Bi2 V1 Y6 in P-62m, hexagonal was studied in r²SCAN+rVV10, where its Bi quadrupolar coupling constant CQ (absolute value) equals 6.22 MHz and its max. NQR freq. (Bi) equals 1.04 MHz.